Computed values

r2SCAN+U gives the (0001) surface of Fe3In2GaO9 in P63/mcm a surface energy σ of 1.26 J/m². PBEsol+D3 gives the (010) surface of LiSrAs in Pnma (9.0 Å film) (remark: doubtful: it includes the strain energy of another functional's geometry) a surface energy σ of 1.04 J/m². r2SCAN predicts that the (110) surface of MgIr2Al in P4/mmm has a surface energy σ of 2.32 J/m². PBEsol gives the (001) surface of HfCd in Cmcm a surface energy σ of 1.43 J/m². vdW-DF2 predicts that LaCa3Ge2 (110) in #26 (film 4.2 angstroms in thickness) (remark: doubtful: it includes the strain energy of another functional's geometry) has a surface energy σ of 0.72 J/m². r2SCAN predicts that the (111) surface of α′-Ag3In in Pm-3m (ending in Ag3In over Ag3In) has a surface energy σ of 0.74 J/m². r2SCAN gives Ta2AgKSi4O14 (001) in #4 a surface energy σ of 0.56 J/m². r2SCAN+rVV10 predicts that C6H18B10O2 (10-1) in #2 has a surface energy σ of 0.10 J/m².